{"formula": "Yb₄SiSe₃", "sg": "#139", "xc": "DFT-PBEsol", "volume of the unit cell (Z = 2) [Å³]": 375.5, "volume per atom [Å³]": 23.47}
{"formula": "Ti₄₇ReIn₁₆", "sg": "#8", "xc": "DFT-PBEsol", "cell volume (Z = 2) [Å³]": 2226}